Computed values

aragonite calcium carbonate in Pnma
functional: DFT (PBE)
remark: of the electrons alone, at long wavelengths
refractive index: 1.69
birefringence: 0.174
experiment: refractive index 1.63 (aragonite, at 589 nm, average over directions), size of the birefringence 0.155 (aragonite, at 589 nm, gamma minus alpha)

Mn₂TiO₆ in C2/m
functional: HSE06, on the structure from r2SCAN, of the electrons alone, at long wavelengths
refractive index: 2.578
birefringence: 0.566